Computed values

Within SCAN, InFePI (P4mm) (remark: another spin order may be lower) is found to have a total magnetic moment per formula unit of 2.27 μB. Within HSE03, Cr3NaN (P-4m2) is found to have a total magnetic moment per formula unit of 0.00 μ_B. Ni7Li4Cu (Pm) was studied in DFT-PBEsol (remark: another spin order may be lower), where its magnetic moment equals 2.13 μB/formula unit. hexagonal FeSe (P63/mmc) was studied in PBE+D2 (remark: other calculations of this phase find no net moment), where its net magnetic moment equals 2.21 μB/formula unit. Within DFT-HSE06, Cd2OS (C222) is found to have a total spin moment of 0.00 μB per formula unit. Within r2SCAN+rVV10, HgVO3 (P-1) is found to have a net magnetic moment of 0.00 μB per formula unit. Ca3Ni3Bi4 (I-43d) was studied in r2SCAN+rVV10, where its total magnetic moment equals 0.00 μB/formula unit. Mo2Fe3B2 (Cmmm) was studied in DFT-r2SCAN, where its total magnetic moment per formula unit equals 7.99 μB. Within DFT-PBEsol, MnCoB2 (Pmn21) is found to have a magnetic moment per formula unit of 1.87 μB. Within DFT (LDA), MnNi2Si (Pm-3m) (remark: not the ground state) is found to have a net magnetic moment of 3.77 μB per formula unit. CoRh6Au (P4/mmm) was studied in DFT-PBEsol (remark: not the ground state), where its net magnetic moment equals 0.00 μB/formula unit. Within DFT-r2SCAN, TiOsP (P-62m) is found to have a net moment of 0.00 μB/formula unit. KTl2USe4 (P2/m) was studied in r2SCAN+rVV10, where its magnetic moment equals 0.00 μB per formula unit. Within DFT (LDA), Sc2TiGaO (P4/mmm) is found to have a magnetic moment of 0.00 μB per formula unit. Sr3Zr2Ti(BO3)6 (P-1) was studied in DFT-r2SCAN, where its net moment per formula unit equals 0.00 μB. Na2BiSbS4 (Ccc2) was studied in DFT-r2SCAN, where its total magnetic moment equals 0.00 μB per formula unit. Within SCAN+rVV10, FeBi2O6 (Pnnm) (remark: another spin order may be lower) is found to have a net magnetic moment of 2.06 μB per formula unit. Within DFT (LDA), cubic Laves phase CeAl2 is found to have a total magnetic moment per formula unit of 0.64 μ_B. Within DFT-r2SCAN, Ti2NiIr2CuAl2 (P-4m2) is found to have a magnetic moment of 0.00 μB per formula unit. CuSnZn2O4 (Pmm2) was studied in DFT-HSE06 (remark: another spin order may be lower), where its total magnetic moment per formula unit equals 1.00 μ_B. Within r2SCAN+D4, Sc3SeS (P4/nmm) (remark: the magnetic order is undecided) is found to have a magnetic moment of 0.00 μB/formula unit. VMoS3Se (P3m1) was studied in r2SCAN+rVV10, where its total spin moment equals 0.95 μB/formula unit. Within r2SCAN+rVV10, Ag5Mn2Sb (I4mm) is found to have a net magnetic moment of 0.00 μB per formula unit. Within r2SCAN+rVV10, LiScCrAs2 (Pnma) is found to have a total spin moment of 0.00 μB per formula unit.